Calculated properties

Na2AgNiO4 (space group P2/m) by r2SCAN+U → electron occupation of the 4d subshell per silver atom 9.1, band center ε_4d − E_VBM of occupied Ag states -4.93 eV, electron occupation of the 3d subshell per nickel atom 8.1, band center ε_3d − E_VBM of occupied Ni states -3.47 eV, electron occupation of the 2p subshell per oxygen atom 5.1, band center ε_2p − E_VBM of occupied O states -2.93 eV
orthorhombic CuMg3Pd (space group Cmcm, #63) by DFT-r2SCAN → electron occupation of the 4d subshell per palladium atom 9.7, mean energy of the filled palladium 4d states measured from the Fermi level -3.30 eV, electron occupation of the 3d subshell per copper atom 9.9, mean energy of the filled copper 3d states measured from the Fermi level -3.07 eV
monoclinic Al2Au6Pd (space group C2/m, #12) by DFT-r2SCAN → electron occupation of the 4d subshell per palladium atom 9.4, mean energy of the filled palladium 4d states measured from the Fermi level -3.40 eV, electron occupation of the 5d subshell per gold atom 9.7, mean energy of the filled gold 5d states measured from the Fermi level -4.87 eV, electron occupation of the 3p subshell per aluminum atom 2.3, mean energy of the filled aluminum 3p states measured from the Fermi level -4.73 eV
orthorhombic CrGeZr (space group Pnma, #62) by DFT-r2SCAN → electron occupation of the 4d subshell per zirconium atom 3.1, mean energy of the filled zirconium 4d states measured from the Fermi level -1.99 eV, electron occupation of the 3d subshell per chromium atom 5.0, mean energy of the filled chromium 3d states measured from the Fermi level -1.93 eV, electron occupation of the 4s subshell per germanium atom 1.3, mean energy of the filled germanium 4s states measured from the Fermi level -9.21 eV
RuRh2In4 (space group I4/mmm) by DFT-r2SCAN → electron occupation of the 5p subshell per indium atom 1.9, mean energy of the filled indium 5p states measured from the Fermi level -3.81 eV
triclinic CsGaO10P2U (space group P-1, #2) by DFT-r2SCAN → electron occupation of the 2p subshell per oxygen atom 4.8, band center ε_2p − E_VBM of occupied O states -2.62 eV
Zn2CrF6 (space group P21/c) by r2SCAN+U → electron occupation of the 3d subshell per zinc atom 10, band center ε_3d − E_VBM of occupied Zn states -6.66 eV, electron occupation of the 3d subshell per chromium atom 4.3, band center ε_3d − E_VBM of occupied Cr states -1.80 eV, electron occupation of the 2p subshell per fluorine atom 5.7, band center ε_2p − E_VBM of occupied F states -6.43 eV
hexagonal Ba2Bi2Mn2O (space group P63/mmc, #194) by r2SCAN+rVV10 → electron occupation of the 5p subshell per barium atom 6.0, band center ε_5p − E_VBM of occupied Ba states -13.22 eV, electron occupation of the 3d subshell per manganese atom 5.4, band center ε_3d − E_VBM of occupied Mn states -3.00 eV, electron occupation of the 6s subshell per bismuth atom 1.8, band center ε_6s − E_VBM of occupied Bi states -10.10 eV
triclinic C14H12Br2N8O4Pd (space group P-1, #2) by r2SCAN+rVV10 → electron occupation of the 2p subshell per nitrogen atom 3.3, band center ε_2p − E_VBM of occupied N states -5.79 eV, electron occupation of the 1s subshell per hydrogen atom 0.6, band center ε_1s − E_VBM of occupied H states -6.41 eV, electron occupation of the 4p subshell per bromine atom 5.5, band center ε_4p − E_VBM of occupied Br states -1.49 eV
Ag7In4Ga (space group C2/m) by DFT-r2SCAN → electron occupation of the 4d subshell per silver atom 9.8, mean energy of the filled silver 4d states measured from the Fermi level -5.31 eV, electron occupation of the 5s subshell per indium atom 1.3, mean energy of the filled indium 5s states measured from the Fermi level -5.65 eV, electron occupation of the 5p subshell per indium atom 2.3, mean energy of the filled indium 5p states measured from the Fermi level -3.39 eV
PbCdSn2Br8 (space group P2/m) by r2SCAN+rVV10 → electron occupation of the 6s subshell per lead atom 2.0, band center ε_6s − E_VBM of occupied Pb states -7.06 eV, electron occupation of the 6p subshell per lead atom 1.4, electron occupation of the 4d subshell per cadmium atom 10, band center ε_4d − E_VBM of occupied Cd states -8.17 eV, electron occupation of the 5s subshell per tin atom 2.0
monoclinic CLi3MgO7P (space group P21, #4) by DFT-r2SCAN → electron occupation of the 2p subshell per carbon atom 1.4, band center ε_2p − E_VBM of occupied C states -5.82 eV, electron occupation of the 3p subshell per phosphorus atom 1.1, band center ε_3p − E_VBM of occupied P states -4.63 eV, electron occupation of the 2p subshell per oxygen atom 5.1, band center ε_2p − E_VBM of occupied O states -2.58 eV